When CaCo3V4O12 in P1 is calculated with r²SCAN+U (remark: the magnetic order is undecided), the magnetic moment is 0.00 μB/formula unit.

We ran r²SCAN+rVV10 on CsInTe2 in I-42d and found that its magnetic moment is 0.00 μB/formula unit.

We ran r2SCAN meta-GGA on Ti2GeSi in P21/m and found that its net moment per formula unit is 0.00 μB.

When NiBi2F8 in C2/m is calculated with HISS (remark: not the ground state), the magnetic moment is 2.00 μB/formula unit.

We ran r2SCAN meta-GGA on MnCuAu5 in P4/mmm and found that its total spin moment per formula unit is 0.00 μB.

When VO(SeO3)·H2O in P-1 is calculated with r²SCAN+U+rVV10, the total spin moment is 0.00 μB per formula unit.

When Y3Sc4 in Immm is calculated with r2SCAN meta-GGA, the total spin moment is 0.00 μB per formula unit.

We ran r2SCAN meta-GGA on LiNiB in Cmcm and found that its magnetic moment per formula unit is 0.00 μB.

We ran r2SCAN meta-GGA on Y2O2(CN2) (yttrium dioxymonocyanamide) in Fmmm and found that its magnetic moment is 0.00 μB per formula unit.

When UAgGa in P63/mmc is calculated with SCAN+rVV10 (remark: another spin order may be lower), the magnetic moment is 3.21 μB per formula unit.

We ran DFT (PBEsol) on BiCo2F9 in P321 (remark: another spin order may be lower) and found that its net magnetic moment per f.u. is 7.61 Bohr magnetons.

We ran r2SCAN meta-GGA on Li3Pd3Be2 in P4mm and found that its total magnetic moment is 0.00 μB per formula unit.

When Hf2Zr2Tl3B3 in P3m1 is calculated with r2SCAN meta-GGA, the total spin moment per formula unit is 0.00 μB.

When MgSiP2 (magnesium silicon phosphide) in P41212 is calculated with r2SCAN meta-GGA, the magnetic moment per formula unit is 0.00 μB.

When Tb5Cu2Bi in I4/mcm is calculated with r2SCAN meta-GGA (remark: 4f moments left out), the total spin moment is 0.00 μB per formula unit.

We ran DFT (PBEsol) on WVO4 in Cmmm (remark: not the ground state) and found that its total magnetic moment is 1.63 μB/formula unit.

When CdZnSn2O6 in Pmc21 is calculated with r2SCAN meta-GGA, the total magnetic moment per formula unit is 0.00 μB.

We ran r2SCAN meta-GGA on Eu(HF2)F in P4/nmm (remark: the magnetic order is undecided) and found that its total magnetic moment is 7.0 μB/formula unit.

We ran r2SCAN meta-GGA on BeGeN2 in C222 and found that its net moment is 0.00 μB/formula unit.

When TiFeCoCu in P4mm is calculated with r2SCAN meta-GGA (remark: doubtful; another spin order may be lower), the magnetic moment is 2.99 μB/formula unit.

When Sc2ZrN3 in I4/mmm is calculated with r2SCAN meta-GGA, the magnetic moment is 0.00 μB/formula unit.

When bracewellite (HCrO2) is calculated with HSE06 hybrid DFT (remark: other calculations of this phase find no net moment), the total magnetic moment is 3.0 μB per formula unit.

When In2GaNpCl6 in R3 is calculated with r²SCAN+U, the total spin moment is 4.0 μB per formula unit.

When CsSr10SnSb9 in Iba2 is calculated with r²SCAN+rVV10, the magnetic moment is 0.00 μB per formula unit.

We ran r²SCAN+U on CsVMoF6 in Imma and found that its net magnetic moment is 6.00 μB/formula unit.

When Mg4O(SO4)3 in P-43m is calculated with r2SCAN meta-GGA, the magnetic moment per formula unit is 0.00 μB.

When Ba3NiTa2O9 (barium nickel tantalate) in P-3m1 is calculated with r²SCAN0 (remark: in its own antiferromagnetic order), the total magnetic moment per formula unit is 0.00 μB.

We ran r²SCAN+rVV10 on BiMnS2Br in C2/m and found that its net magnetic moment is 0.00 μB per formula unit.

When PON in Fmm2 is calculated with r²SCAN+rVV10, the total magnetic moment per formula unit is 0.00 μB.

When Mg2SnSe4 in Pnma is calculated with r²SCAN+rVV10, the net magnetic moment is 0.00 μB per formula unit.

When Co2CuAl in P4/mmm is calculated with LDA+SOC (remark: another spin order may be lower), the magnetic moment is 1.73 μB per formula unit.

When CoCuAl2 in Fm-3m is calculated with r2SCAN meta-GGA, the total spin moment is 0.00 μB/formula unit.